When Mg1 Mn3 O4 (space group P-43m, cubic) is calculated with r2SCAN+U, the energy gain of the lowest magnetic state found (collinear or noncollinear) over the trial's own order is 15.3 meV per magnetic atom, the noncollinear stabilization energy with the crystal structure held fixed is 17.9 meV per magnetic atom, the angle between moments on the nearest non-collinearly aligned neighbours is 120 °, the noncollinear stabilization energy relative to the most stable collinear configuration is 13.1 meV per magnetic atom, the noncoplanar energy gain ΔE vs. the lowest collinear or coplanar spin arrangement is 0.7 meV per magnetic atom and the stabilisation of the most favourable collinear or non-collinear magnetic structure with respect to FM is 157 meV per magnetic atom.